Computed values

diaspore-type gallium oxide hydroxide was studied in PBE0, where its unit-cell volume (16 atoms) equals 131.5 Å³. Within r²SCAN+rVV10, Cs3AuTe2 (space group C2/c) is found to have a unit cell volume of 1121 Å³ and a number of atoms in the cell of 24. Ge2Bi2SeTe4 (space group Cm) was studied in MACE-MPA-0 (machine-learned potential), where its cell volume (18 atoms) equals 588.8 Å³ and its volume per atom equals 32.71 Å³. WO3 (tungstia) (space group P-42_1m) was studied in PET-OMAD-S (machine-learned potential), where its volume of the unit cell equals 222.9 Å³ and its number of formula units Z equals 4. Within DFT (PBE), NiO (space group Fm-3m) (remark: not the ground state) is found to have a cell volume V (Z = 4) of 74.78 Å³ and a volume per atom of 9.348 Å³. Ni3As2 (trinickel diarsenide) (space group P-4m2) was studied in DFT (r2SCAN), where its unit-cell volume equals 68.35 Å³ and its number of atoms in the cell equals 5. Within hybrid DFT (HSE06), In2HfCl2Br4 (space group C2/m) is found to have a unit cell volume of 602.8 Å³, a number of atoms in the cell of 18 and a volume per atom of 33.49 Å³. Rb2H2Te (space group C2/c) was studied in DFT (LDA), where its unit cell volume equals 556.8 Å³ and its number of formula units Z equals 4. Within DFT (r2SCAN), LaCu2Ga3 (space group P6/mmm) is found to have a cell volume V (Z = 1) of 103.7 Å³. Within MACE-MPA-0+D3(BJ) (machine-learned potential), Ga3Al3As5Sb (space group Cm) is found to have a cell volume of 567.8 Å³ and a number of atoms in the cell of 24. Within hybrid DFT (HSE06), Nb3Cu2AuZn6 (space group Cmmm) is found to have a unit cell volume of 361.0 Å³, a number of formula units Z of 2 and a volume per atom of 15.04 Å³. CsCl-type thallium monoiodide was studied in revPBE, where its volume of the conventional unit cell equals 85.04 Å³, its number of formula units Z equals 1 and its volume per atom equals 42.52 Å³. ordered K0.5Li0.5F (space group Pna2_1) was studied in DFT (r2SCAN), where its unit cell volume (16 atoms) equals 223.8 Å³ and its volume per atom equals 13.99 Å³. Within AM05, NiCuGe (space group Amm2) is found to have a conventional cell volume of 165.6 Å³ and a number of atoms in the cell of 12. W3Te5S (space group Cm) was studied in rVV10, where its cell volume V equals 460.6 Å³ and its number of formula units Z equals 2. Zn (zinc metal) (space group P-3m1) was studied in DFT (PBEsol), where its unit cell volume equals 70.80 Å³ and its number of atoms in the cell equals 5. MoWSi4 (space group Cmmm) was studied in MACE-MPA-0 (machine-learned potential), where its conventional cell volume equals 162.4 Å³, its number of formula units Z equals 2 and its volume per atom equals 13.54 Å³. MgCdAlGa3S8 (space group R3m) was studied in DFT (LDA), where its volume of the unit cell (hexagonal axes) equals 803.9 Å³ and its number of formula units Z equals 3. K3Ni2O4 (space group Cmcm) was studied in r²SCAN+U, where its unit cell volume equals 574.2 Å³ and its number of formula units Z equals 4. SiCH2Br2 (space group Ima2) was studied in r²SCAN+rVV10, where its unit cell volume (Z = 4) equals 449.0 Å³. Within r²SCAN+rVV10, Li3Y3USe8 (space group R-3m) is found to have a unit cell volume (hexagonal axes) of 1106 Å³, a number of formula units Z of 3 and a volume per atom of 24.58 Å³. Within MACE-MPA-0 (machine-learned potential), Al8P7N (space group R3m) is found to have a volume of the unit cell (hexagonal axes) of 932.8 Å³ and a number of formula units Z of 3. ZrTi2Pd (space group P4/mmm) was studied in DFT (r2SCAN), where its volume of the conventional unit cell (Z = 1) equals 70.80 Å³. Pd3LiAg2O6 (space group P2/m) was studied in DFT (PBEsol), where its unit cell volume (Z = 1) equals 149.4 Å³. MnIn4 (space group Im-3m) was studied in PET-OMat-S (machine-learned potential), where its unit cell volume equals 237.1 Å³, its number of formula units Z equals 2 and its volume per atom equals 23.71 Å³. UHBr6 (space group P-1) was studied in r²SCAN+rVV10, where its unit cell volume (8 atoms) equals 245.1 Å³ and its volume per atom equals 30.64 Å³. Within DFT (r2SCAN), Na4SnGe2S6 (space group C2) is found to have a cell volume of 604.0 Å³ and a number of formula units Z of 2. La3Ge (space group Cmcm) was studied in DFT (r2SCAN), where its unit cell volume equals 524.5 Å³, its number of formula units Z equals 4 and its volume per atom equals 32.78 Å³. Within r²SCAN+rVV10, LiSrTeI (space group R-3m) is found to have a conventional cell volume (hexagonal axes) of 832.6 Å³, a number of formula units Z of 6 and a volume per atom of 34.69 Å³. Within DFT (PBE), GeC (germanium carbide) (space group Pm) is found to have a unit cell volume of 153.1 Å³ and a number of formula units Z of 6. Within r²SCAN+rVV10, InSbO4 (indium antimonate) (space group P2_1/c) is found to have a unit cell volume (12 atoms) of 145.4 Å³ and a volume per atom of 12.12 Å³. Ba12V4O19 (space group C2/m) was studied in DFT (r2SCAN), where its unit cell volume (Z = 2) equals 1254 Å³.